Computed values

DFT-r2SCAN run on orthorhombic Hf₃NiSb₇ (Pnma, no. 62) finished: formation energy from the elements = -0.43 eV per atom
SevenNet-l3i5 (machine-learned potential) run on LuPdSn (P-62m) finished: formation energy from the elements = -0.91 eV per atom
DFT-r2SCAN run on BaMg2Co (Cmcm) (remark: doubtful: it includes the strain energy of another functional's geometry) finished: formation energy from the elements = 0.18 eV per atom
DFT-r2SCAN run on monoclinic Ta₂Ga₂Al (C2/c, no. 15) finished: formation energy from the elements = -0.26 eV per atom
DFT-PBEsol run on monoclinic InB₅P₃As₃ (Cm, no. 8) finished: formation energy from the elements = -0.01 eV per atom
DFT-PBEsol run on tetragonal Ca₂NiPtN (P4/mmm, no. 123) finished: formation energy from the elements = -0.72 eV per atom
DFT-r2SCAN run on triclinic Cu₃AuF₈ (P1̄, no. 2) finished: formation energy from the elements = -1.58 eV per atom
DFT-r2SCAN run on ZrNiH (Cmcm) finished: formation energy from the elements = -0.46 eV per atom
rev-vdW-DF2 run on orthorhombic K₄Sr₃Bi(CO₃)₄SeF₃ (Pmm2, no. 25) finished: formation energy from the elements = -2.20 eV per atom
DFT-r2SCAN run on trigonal AgTaTeO₆ (P312, no. 149) finished: formation energy from the elements = -1.64 eV per atom
DFT-PBEsol run on MgLaScO4 (Aem2) finished: formation energy from the elements = -3.19 eV per atom
optB88-vdW run on monoclinic Ga₃Al₅PAs₇ (Pm, no. 6) (remark: doubtful: it includes the strain energy of another functional's geometry) finished: formation energy from the elements = -0.50 eV per atom
r2SCAN+rVV10 run on Ba3In2As4 (C2/m) finished: formation energy from the elements = -1.05 eV per atom
DFT-PBEsol run on MgHg3S2Se2 (R3m) finished: formation energy from the elements = -0.36 eV per atom
MS2 run on hexagonal NbS (P6̄m2, no. 187) finished: formation energy from the elements = -0.96 eV per atom
DFT-PBEsol run on rhombohedral HgZn₃Se₂Te₂ (R3m, no. 160) finished: formation energy from the elements = -0.39 eV per atom